DFT results

| crystal | space group | functional | unit cell volume (hexagonal axes, Z = 3) [Å³] |
|---|---|---|---|
| RbCo2RhCl8 | R-3 | r²SCAN+U+rVV10 | 855.0 |